formula, symmetry, functional, lead of parallel spins over the best other order [meV per magnetic atom]
KBa3Sr4Ta2V6O24, "R-3m, rhombohedral", r2SCAN, 22